| Compound | Space group | Functional | Result |
|---|---|---|---|
| rhombohedral AuGaS2 | R3m | PBE+D3(BJ) | unit cell volume (hexagonal axes) 266.4 Å³; number of formula units Z 3 |
| tetragonal Na2CoV2O7 | P-421m | r²SCAN+U | unit cell volume (24 atoms) 346.3 Å³ |